Computed values

r²SCAN gives MgTi2Al2 (P4/mbm) an Al–Al nearest-neighbor distance of 2.58 Å, a closest Ti–Al contact distance of 2.67 Å and a closest Mg–Al contact distance of 2.95 Å.
rVV10 predicts that Bi2SrO4 (#166) (+3% uniaxial strain along [11-20]) has a lowest optical-branch frequency at the BZ center (negative for an imaginary mode) of 40.76 cm-1.
HSE06 gives magnesium-site chromium (CrMg) in CdMgTe2 (#160) an E(+1/0) - E_VBM of 0.17 eV, an E_CBM - E(+1/0) of 2.05 eV, an E(0/-1) - E_VBM of 1.61 eV and an E_CBM - E(0/-1) of 0.60 eV.
r²SCAN predicts that Ir3RhCa2Si4 (#115) has a resistivity–mean free path product along the worst axis of 54.2 ×10⁻¹⁶ Ω m².
r²SCAN+rVV10 gives BeCdTe2 (#33) a calculated E_gap of 2.31 eV.
r²SCAN predicts that NiY6S5 (#12) has a resistivity–mean free path product along the worst axis of 60.1 ×10⁻¹⁶ Ω m².
r²SCAN gives AgCoSe4 (P2/m) an average Bader volume of Co of 10.6 Å³, an average Bader volume of Ag of 18.9 Å³ and an average Bader volume of Se of 23.7 Å³.
HSE06 + spin-orbit coupling gives In0.3125Ga0.6875As/GaAs0.75Sb0.25 on In0.25Al0.75As(001) a CBO (GaAs0.75Sb0.25 relative to In0.3125Ga0.6875As) of 0.277 eV, a VBO (In0.3125Ga0.6875As relative to GaAs0.75Sb0.25) of -0.229 eV, a calculated band gap of In0.3125Ga0.6875As of 0.801 eV and a calculated band gap of GaAs0.75Sb0.25 of 0.849 eV.
r²SCAN with HSE06 band edges predicts that a native fluorine interstitial (F_i) in ScAcF6 (#148) (in the growth that favours it most) has a formation energy (E_F = E_g/2) of -0.81 eV.
r²SCAN+rVV10 gives Ba3LuCrS6 (R-3c) a highest spin moment in any atom-centred sphere of 2.75 μB, a mean spin splitting ⟨ΔE_s⟩ of the filled bands (topmost 1 eV) of 0.012 eV, an average spin splitting in the lowest 1 eV of unoccupied states of 0.015 eV and a min E(other magnetic orders) − min E(altermagnetic orders) of 0.8 meV per magnetic atom.
vdW-DF3-opt2 predicts that ZnB12O14(OH)10 (P21/c) has a formation energy per atom of -2.04 eV per atom.
DD-RSH-CAM predicts that Ni on Lu's site in NaLuS2 (R-3m) has an E(0/-1) - E_VBM of 0.49 eV and an E_CBM - E(0/-1) of 3.52 eV.